Simulation summary

| Compound | Symmetry | System | Method | Remark | Result |
|---|---|---|---|---|---|
| GaRhRuV | F4̄3m | - | DFT (r2SCAN) | - | spectral reflectance R(λ) at 450 nm 54 %; spectral reflectance R(λ) at 550 nm 56 %; spectral reflectance R(λ) at 633 nm 57 %; spectral reflectance R(λ) at 650 nm 57 % |
| C₂₀H₂₀F₆O₄PS₁₂ | P1̄ | +1.5% strain along the [010] axis, no transverse cell relaxation | r2SCAN+D3(BJ) | - | nearest-neighbor distance averaged over all atoms 1.326 Å; minimum first-shell distance around H 1.085 Å; distance from H to its farthest first-shell neighbor 1.097 Å |
| ThP₂ | Pnma | - | DFT (r2SCAN) | metallic, and in good metals electrons carry most of the heat | Pugh ratio (K/G) 1.76; longitudinal elastic wave velocity (vl) 4.96 km s⁻¹; shear sound velocity 2.82 km s⁻¹; average sound speed v_avg 3.13 km s⁻¹; θ_Debye 333 K; minimum lattice thermal conductivity κ_min 0.75 W/m-K |
| Y3Pd2Ga3Ge | P-62m | - | DFT (r2SCAN) | - | G 46.1 GPa; Young's modulus 119 GPa; lateral contraction ratio ν 0.29; density 7.01 g/cm³; bulk modulus of elasticity 92.5 GPa; universal anisotropy index A^U 0.02 |
| Pd₃Nb₂Se₈ | Pbam | substitutional Mo on the Nb site | r2SCAN with HSE06 band edges | further charges may be stable | ZPL for capture of a valence-band hole (initial charge state 0) 0.76 eV; E_rel (h⁺ capture at q = 0) 0.04 eV; Eem (radiative h⁺ capture, initial charge 0) 0.72 eV; free-to-bound emission linewidth at 300 K (hole capture in charge state 0) 0.11 eV |
| BaSe₂ | C2/c | - | r2SCAN+rVV10 shifted to the HSE06 gap | - | calculated optical absorption onset relative to Eg 0.33 eV; absorption threshold for vertical transitions at α = 10 μm⁻¹ 2.24 eV; α_dir(589 nm) 2.4 per μm; limiting efficiency of a 0.5-micrometre-thick solar cell based on the direct absorption spectrum 19.1 % |
| Nb₇LaO₁₂ | P2₁/c | - | DFT (r2SCAN) | - | main component Vzz of the EFG tensor at La -9.52 ×10²¹ V/m²; electric field gradient asymmetry η at the lanthanum nucleus 0.15; absolute value of eQV_zz/h at the lanthanum nucleus 47.4 MHz; highest zero-field quadrupole resonance frequency of the La nuclei 10.1 MHz |
| MnGeTe₃ | R3̄ | - | r2SCAN+rVV10 | - | local magnetic moment on Mn 4.15 Bohr magnetons; local magnetic moment on Te -0.07 Bohr magnetons |